First-principles data

Compound	Space group	Case	Method	Result	experiment
C4Cl4S3	#2	under an applied pressure of 3 GPa	GLLB-SC	directional harmonic mean hole mass ⟨1/m_h*⟩⁻¹ 4.907 m_0	-
TaNb3Ni4	#107	-	HSE	calculated band gap E_g 0.00 eV	-
Co3Sn(PO4)4	#6	-	r²SCAN+U	VB1–VB2 splitting in the spin channel of the VBM 0.33 eV	-
Li2CaNpCl8	#2	-	r²SCAN+rVV10	saturation magnetic polarisation J_s 0.11 T	-
Cs2NaVCl6	#225	-	HSE	size of the largest magnetic moment inside any vanadium atomic sphere 1.76 Bohr magnetons	-
Ca2LuRuO6	#14	-	r²SCAN	unsigned quadrupole coupling constant (QCC) of Lu 337 MHz; maximum lutetium nuclear quadrupole resonance (NQR) frequency 65.0 MHz; electric field gradient V_zz at Ru -1.05 ×10²¹ V/m²; asymmetry parameter of the electric field gradient at Ru 0.83; unsigned quadrupole coupling constant (QCC) of Ru 11.7 MHz; maximum ruthenium nuclear quadrupole resonance (NQR) frequency 3.18 MHz	-
La2AlPb	Amm2	-	MACE-MPA-0 (machine-learned potential)	G_Hill 23.59 GPa; Hill Young's modulus E_H 60.79 GPa; polycrystalline Poisson's ratio ν (Hill average) 0.289; longitudinal acoustic velocity (polycrystalline average) 3.433 km/s; shear sound speed (polycrystalline) 1.872 km/s; Debye characteristic temperature from elastic data 196.7 K	-
YMgGaS4	#74	-	r²SCAN	K/G 2.15; P-wave velocity V_P 6.03 km/s; transverse sound velocity 3.23 km/s; mean sound velocity v_m 3.61 km/s; θ_D 386 K; minimum lattice thermal conductivity 0.90 W/mK	-
Fe2MoO6	#60	-	r²SCAN+U	mass per unit volume 5.21 g/cm^3	-
Cs3MnCl5	I4/mcm	-	r²SCAN+U+rVV10	effective mass of holes in the a–b plane 4.9 m_0; m_h* (∥ c) 13 m_0	-
Cs3Rb2NpO6	#12	-	r²SCAN shifted to the HSE06 gap	lowest photon energy with direct absorption coefficient α_dir ≥ 1 μm⁻¹ 4.25 eV; calculated E_onset − E_g 1.00 eV; lowest photon energy with direct absorption coefficient α_dir ≥ 10 μm⁻¹ 4.42 eV; absorption coefficient at 589 nm from direct transitions 0.00 per μm; η_max of an ideal 0.5 μm thick solar cell (direct transitions only) 0.1 %	-
scotlandite (lead sulfite)	-	holes	HSE06 with spin–orbit coupling	S at carrier concentration 1e+18 cm⁻³ and T = 600 K 668 μV K⁻¹; S at carrier concentration 1e+19 cm⁻³ and T = 600 K 470 μV K⁻¹; S at carrier concentration 1e+20 cm⁻³ and T = 600 K 274 μV K⁻¹; S at carrier concentration 1e+21 cm⁻³ and T = 600 K 100 μV K⁻¹	-
NbZn2Tl	#123	-	vdW-DF-cx	density of states within about 0.4 eV of the Fermi energy 0.308 states/eV per atom	-
La2IrAu3Ge4	P4mm	-	r²SCAN	ratio of absorption cross-section to particle volume for a small sphere suspended in water at wavelengths of 400 to 700 nm 17 μm²/μm³; ratio of absorption cross-section to particle volume for a small sphere suspended in water at wavelengths of 700 to 1350 nm 7.1 μm²/μm³	-
Zn2PdCl8	#12	-	r²SCAN+rVV10	E_hull 66 meV per atom; cohesive energy 2.66 eV per atom; mass per unit volume 3.28 g/cm^3	-
MnGa2TeO8	Cmmm	-	r²SCAN+U	second-order elastic constant C11 560 GPa; second-order elastic constant C12 26.0 GPa; second-order elastic constant C13 126 GPa; second-order elastic constant C22 281 GPa; second-order elastic constant C23 145 GPa; second-order elastic constant C33 491 GPa	-
Hf2TcPd	#225	-	PBEsol+DMFT at 600 K with a fixed double counting, paramagnetic	paramagnetic DMFT band gap 0.0 eV; effective mass enhancement from dynamical mean-field theory 1.04; γ per formula unit (DMFT) 6.8 mJ/(mol K²); maximum instantaneous local moment along a single axis (DMFT) 1.62 Bohr magnetons; largest long-time local moment (z component, paramagnetic DMFT) 0.08 Bohr magnetons	-
ScCoNi2Be2	#65	-	r²SCAN	magnetization M 0.20 Bohr magnetons per atom	-
InSbSe3	#62	-	r²SCAN+rVV10	E_hull 0.0 meV per atom; cohesive energy 3.20 eV per atom; mass per unit volume 5.80 g/cm^3; formation energy with SOC -0.487 eV per atom	InSbSe3 (α, orthorhombic): density = 6.11 g/cm³ (calculated from lattice parameters)
EuAu2GaAl	#129	-	r²SCAN	ω_p 3.88 eV; root mean square (RMS) electron velocity on the Fermi surface 4.52 ×10⁵ m/s; bulk resistivity × electron mean free path 15.6 ×10⁻¹⁶ Ω m²; min. plasma freq. 2.64 eV; maximum plasma frequency 4.37 eV; product of bulk resistivity and mean free path (ρ_0λ) along the optimal axis 12.5 ×10⁻¹⁶ Ω m²	-
Li4CuAgGe2	R-3m	-	r²SCAN+rVV10	bulk modulus 59 GPa	-
MgMoF6	#148	-	r²SCAN+U	rms vibrational amplitude of magnesium along a single axis at T = 298 K 0.105 Å; rms vibrational amplitude of molybdenum along a single axis at T = 298 K 0.094 Å; rms vibrational amplitude of fluorine along a single axis at T = 298 K 0.131 Å	-
Ba2TeBr2	#164	-	r²SCAN+rVV10	calculated band gap E_g 3.21 eV	-
Hf8Sb2As	#12	-	r²SCAN	ω_p 2.94 eV; root mean square (RMS) electron velocity on the Fermi surface 3.42 ×10⁵ m/s; bulk resistivity × electron mean free path 20.5 ×10⁻¹⁶ Ω m²; min. plasma freq. 2.04 eV; maximum plasma frequency 4.06 eV; product of bulk resistivity and mean free path (ρ_0λ) along the optimal axis 11.6 ×10⁻¹⁶ Ω m²	-